First-principles data

r2SCAN+U predicts that MnGeF6 (P2_1/c, #14) has a formation energy relative to the convex hull of 0.0 meV/atom and a D_calc of 3.81 g/cm3.
r2SCAN+U+rVV10 gives Ag2CuPuCl8 (P-1) a formation energy relative to the convex hull of 36 meV/atom, a D_calc of 4.66 g/cm3 and a heat of formation with spin-orbit effects included of -1.226 eV per atom.
r2SCAN+rVV10 gives ScPuI6 (C2/m, #12) a formation energy relative to the convex hull of 48 meV/atom, an atomization energy per atom of 3.46 eV per atom, a D_calc of 5.12 g/cm3 and a heat of formation with spin-orbit effects included of -1.275 eV per atom.
r2SCAN+rVV10 predicts that RbSiHSe3 (C2/m, #12) has a formation energy relative to the convex hull of 20 meV/atom, an atomization energy per atom of 3.39 eV per atom and a D_calc of 3.86 g/cm3.
r2SCAN+U gives Mg2ScMoO6 (P1, #1) a formation energy relative to the convex hull of 50 meV/atom and a D_calc of 4.36 g/cm3.
Measurements on Bi2MoO6 (γ'', orthorhombic, metastable) find a density of 7.85 g/cm³ (X-ray density). r2SCAN predicts that Bi2MoO6 (I-42m, #121) has a formation energy relative to the convex hull of 116 meV/atom, an atomization energy per atom of 4.66 eV per atom, a D_calc of 7.20 g/cm3 and a heat of formation with spin-orbit effects included of -1.514 eV per atom.
r2SCAN+U predicts that Cu(HSeO3)2 (P2_1/c, #14) has a formation energy relative to the convex hull of 0.0 meV/atom and a D_calc of 3.85 g/cm3.
r2SCAN predicts that RhPaTiO6 (P4_2nm, #102) has a formation energy relative to the convex hull of 57 meV/atom, an atomization energy per atom of 6.52 eV per atom, a D_calc of 7.30 g/cm3 and a heat of formation with spin-orbit effects included of -2.812 eV per atom.
r2SCAN predicts that Rb2KReO4 (I-4, #82) has a formation energy relative to the convex hull of 10 meV/atom, an atomization energy per atom of 4.48 eV per atom, a D_calc of 4.76 g/cm3 and a heat of formation with spin-orbit effects included of -1.813 eV per atom.
r2SCAN+rVV10 gives Cs3Ca2InCl9 (P-3m1, #164) a formation energy relative to the convex hull of 62 meV/atom, an atomization energy per atom of 3.75 eV per atom and a D_calc of 3.24 g/cm3.
r2SCAN+U gives Li4FeTeO6 (C2, #5) a formation energy relative to the convex hull of 31 meV/atom, a D_calc of 4.48 g/cm3 and a heat of formation with spin-orbit effects included of -1.900 eV per atom.
r2SCAN predicts that BaSiTeO6 (P312, #149) has a formation energy relative to the convex hull of 18 meV/atom, an atomization energy per atom of 5.18 eV per atom, a D_calc of 5.14 g/cm3 and a heat of formation with spin-orbit effects included of -2.280 eV per atom.
r2SCAN predicts that Zn3(OH)2F4 (Pnnm, #58) has a formation energy relative to the convex hull of 4 meV/atom, an atomization energy per atom of 3.68 eV per atom and a D_calc of 4.66 g/cm3.
r2SCAN+rVV10 gives ordered Hg0.5Zn0.5Se (Pnma, #62) a formation energy relative to the convex hull of 148 meV/atom, an atomization energy per atom of 2.35 eV per atom, a D_calc of 5.95 g/cm3 and a heat of formation with spin-orbit effects included of -0.397 eV per atom.
r2SCAN+rVV10 gives RbTl2AsBr6 (R-3) a formation energy relative to the convex hull of 69 meV/atom, an atomization energy per atom of 2.68 eV per atom, a D_calc of 4.88 g/cm3 and a heat of formation with spin-orbit effects included of -0.894 eV per atom.
r2SCAN+U predicts that LiCoScF6 (P-31c, #163) has a formation energy relative to the convex hull of 69 meV/atom and a D_calc of 3.54 g/cm3.